Simulation summary

Crystal & Symmetry & Functional & Unit cell volume (Z = 1) [Å³] \\
\hline
CaYLi$_{2}$In$_{2}$ & #164 & r2SCAN & 151.8 \\